CaNiSi2 [Cmmm] by HISS -> unit cell volume (16 atoms) 263.6 Å³
AgPdSn [Amm2] by PET-OMat-S (machine-learned potential) -> cell volume V 114.2 Å³, number of atoms in the cell 6
B2 Ni3 Zn1 [No. 12] by r²SCAN -> unit cell volume (Z = 4) 220.3 Å³, volume per atom 9.180 Å³
Ag<sub>3</sub>TaO<sub>4</sub> [C2/c] by r²SCAN -> cell volume V (32 atoms) 495.0 Å³, volume per atom 15.47 Å³
GaAlAsBi [R3m] by PET-OMAD-S (machine-learned potential) -> unit cell volume (hexagonal axes) 326.6 Å³, number of formula units Z 3, volume per atom 27.22 Å³
ScZrCoPt [F-43m] by r²SCAN -> volume of the conventional unit cell (16 atoms) 277.8 Å³, volume per atom 17.36 Å³
InGa2As3 [Imm2] by r²SCAN -> cell volume V 294.5 Å³, number of atoms in the cell 12
KBr<sub>2</sub>Cl<sub>4</sub> [I-42d] by r2SCAN+rVV10 -> cell volume 842.8 Å³, number of formula units Z 4, volume per atom 30.10 Å³
ZnCd3As4O14 [P1] by GGA-PBEsol -> unit-cell volume 292.3 Å³, number of formula units Z 1
InAl4GaN6 [Cm] by GGA-PBEsol -> volume of the conventional unit cell (24 atoms) 272.7 Å³
Fe<sub>4</sub>CoSn [P4/mmm] by GGA-PBEsol -> cell volume V (Z = 1) 73.41 Å³
Si3GeSn2 [I-4m2] by LDA -> volume of the unit cell 292.8 Å³, number of atoms in the cell 12